Formula	Symmetry	Theory	Unit cell volume (Z = 1) [Å³]
FeRhAl₂	P4/mmm	r2SCAN	51.76